Calculated properties

strontium cerium iodide (SrCeI4) (space group C2/c) by CHGNet 0.3.0 (machine-learned potential) → cell volume 971.7 Å³, number of formula units Z 4
titanium cobalt nickel silicide (Ti2Co6NiSi3) (space group P-3m1) by r²SCAN → cell volume (Z = 1) 136.1 Å³, volume per atom 11.34 Å³
Ba-Au-In compound Ba2Au6In (space group Fm-3m) by r²SCAN → cell volume 914.1 Å³, number of atoms in the cell 36, volume per atom 25.39 Å³
La-Bi compound LaBi2 (space group P2_1/c) by r2SCAN+rVV10 → cell volume 394.9 Å³, number of atoms in the cell 12, volume per atom 32.91 Å³